Calculated properties

Q: What does r²SCAN give for LaCuPb intermetallic (space group #194)?
A: The unit cell volume (Z = 2) is 155.3 Å³ and the volume per atom is 25.89 Å³.

Task: estimate the rVV10 result for lead tin sulfide (Pb3SnS4) (space group #38).
Answer: unit cell volume (16 atoms) 424.9 Å³

Task: estimate the DFT-LDA result for gold arsenide (Au2As) (space group #225).
Answer: unit cell volume 232.9 Å³ and number of formula units Z 4

Task: estimate the GGA-PBEsol result for CuAu-ordered InGaSb2.
Answer: cell volume (4 atoms) 126.3 Å³